DFT results

GGA-PBE run on Se4 Ti3 in P63/m finished: volume of the conventional unit cell (14 atoms) = 303.9 Å³
GGA-PBEsol run on Ba4Ni4SiGe7 in Cm finished: unit-cell volume = 666.9 Å³, number of formula units Z = 2